Computed values

When Al2F2K2O3 (C2/m, no. 12) is calculated with r2SCAN, the electron DOS mass m_de is 0.50 mₑ, the 300 K effective density of conduction-band states N_C is 8.9e+18 cm^-3, the energy separation to the next conduction band is 2.63 eV, the effective mass (holes) is 2.8 mₑ, the valence-band density-of-states effective mass is 5.0 mₑ and the effective density of states for holes at T = 300 K is 2.8e+20 cm^-3.
When C2CaO6Tl2 (R-3m, no. 166) is calculated with r2SCAN+rVV10, the electron DOS mass m_de is 5.5 mₑ, the 300 K effective density of conduction-band states N_C is 3.2e+20 cm^-3, the energy separation to the next conduction band is 0.27 eV, the effective mass (holes) is 3.3 mₑ, the valence-band density-of-states effective mass is 4.4 mₑ and the effective density of states for holes at T = 300 K is 2.3e+20 cm^-3.
We ran r2SCAN+rVV10 on CaK2NpSe4 (P2/m, no. 10) and found that its electron DOS mass m_de is 5.2 mₑ, its 300 K effective density of conduction-band states N_C is 3e+20 cm^-3, its energy separation to the next conduction band of the same spin is 0.00 eV, its E_CBM(opposite spin) − E_CBM is 0.85 eV, its effective mass (holes) is 1.4 mₑ and its valence-band density-of-states effective mass is 1.3 mₑ.
We ran r2SCAN on Li4P2S6 (P-3m1) and found that its electron DOS mass m_de is 1.5 mₑ, its 300 K effective density of conduction-band states N_C is 4.7e+19 cm^-3, its energy separation to the next conduction band is 0.01 eV, its effective mass (holes) is 0.81 mₑ, its valence-band density-of-states effective mass is 1.3 mₑ and its effective density of states for holes at T = 300 K is 3.7e+19 cm^-3.
We ran r2SCAN on Ba4Cu2O9Sm2 (P-4n2, no. 118) and found that its electron DOS mass m_de is 9.1 mₑ, its 300 K effective density of conduction-band states N_C is 6.8e+20 cm^-3, its energy separation to the next conduction band of the same spin is 0.00 eV, its effective mass (holes) is 1.1 mₑ, its valence-band density-of-states effective mass is 5.7 mₑ and its effective density of states for holes at T = 300 K is 3.4e+20 cm^-3.
When PtAsP (P213) is calculated with r2SCAN, the electron DOS mass m_de is 0.65 mₑ, the 300 K effective density of conduction-band states N_C is 1.3e+19 cm^-3, the energy separation to the next conduction band is 0.00 eV, the effective mass (holes) is 0.23 mₑ, the valence-band density-of-states effective mass is 1.3 mₑ and the effective density of states for holes at T = 300 K is 3.8e+19 cm^-3.
We ran r2SCAN+rVV10 on hexagonal potassium bismuthide (P6_3/mmc, no. 194) and found that its electron DOS mass m_de is 0.11 mₑ, its 300 K effective density of conduction-band states N_C is 9.5e+17 cm^-3, its energy separation to the next conduction band is 1.90 eV, its effective mass (holes) is 4.1 mₑ, its valence-band density-of-states effective mass is 27 mₑ and its effective density of states for holes at T = 300 K is 3.5e+21 cm^-3.
We ran r2SCAN on EuO7P2Rb2 (C2/c, no. 15) and found that its electron DOS mass m_de is 0.30 mₑ, its 300 K effective density of conduction-band states N_C is 4.2e+18 cm^-3, its energy separation to the next conduction band of the same spin is 0.94 eV, its E_CBM(opposite spin) − E_CBM is 0.14 eV, its valence-band density-of-states effective mass is 36 mₑ and its effective density of states for holes at T = 300 K is 5.5e+21 cm^-3.
We ran r2SCAN on MoO3 (P63/m) and found that its electron DOS mass m_de is 11 mₑ, its 300 K effective density of conduction-band states N_C is 9.7e+20 cm^-3, its energy separation to the next conduction band is 0.00 eV, its effective mass (holes) is 9.0 mₑ, its valence-band density-of-states effective mass is 9.4 mₑ and its effective density of states for holes at T = 300 K is 7.2e+20 cm^-3.